First-principles data

| formula | symmetry | theory | result |
|---|---|---|---|
| MgZn2S2Te | Imm2 | PET-MAD-S 1.6 (machine-learned potential) | volume of the conventional unit cell 282.4 Å³; number of atoms in the cell 12; volume per atom 23.53 Å³ |
| rhombohedral CdSbP | R3m | rev-vdW-DF2 | unit cell volume (hexagonal axes, 9 atoms) 211.8 Å³ |
| triclinic RbHg2ScF8 | P-1 | r2SCAN | cell volume 201.8 Å³; number of atoms in the cell 12; volume per atom 16.82 Å³ |
| α-quartz SiO2 | P3221 | MACE-MPA-0 (machine-learned potential) | unit cell volume 120.3 Å³; number of formula units Z 3 |
| tetragonal HfTi5N6 | P4/mmm | GFN1-xTB (tight binding) | volume of the conventional unit cell (12 atoms) 111.8 Å³ |
| monoclinic Pb8RhTi15O39F | Cm | r2SCANh | unit cell volume (128 atoms) 1678 Å³ |
| trigonal TcRu2RhB6 | P3m1 | r2SCAN | cell volume (Z = 1) 94.60 Å³ |
| tetragonal Ta2Zn3Al14Si | P4/mmm | r2SCAN | volume of the unit cell 311.6 Å³; number of formula units Z 1 |
| monoclinic MoOsIrPt | P2/m | LDA | unit cell volume (Z = 2) 113.6 Å³ |
| MgSnSSe | Cm | PET-OMat-S (machine-learned potential) | unit cell volume (8 atoms) 184.8 Å³ |
| monoclinic P2Se3 | P2_1/c | PBE+D3(BJ) | unit cell volume 488.7 Å³; number of formula units Z 4 |
| monoclinic Cd3Ga3Sb3Se2S | Cm | HISS | unit cell volume (Z = 2) 668.1 Å³ |
| orthorhombic Cs3LiGe4 | Cmcm | r2SCAN | cell volume V 1213 Å³; number of formula units Z 4; volume per atom 37.90 Å³ |
| monoclinic Cd2Ge2Sb3P | C2 | PET-MAD-S 1.6 (machine-learned potential) | unit-cell volume (16 atoms) 463.3 Å³ |
| hexagonal Zn2NiSi | P6_3/mmc | r2SCAN+rVV10 | unit cell volume 103.8 Å³; number of formula units Z 2 |
| orthorhombic In2Al2AsSb3 | Pmm2 | PET-OMat-S (machine-learned potential) | unit-cell volume 251.1 Å³; number of formula units Z 1 |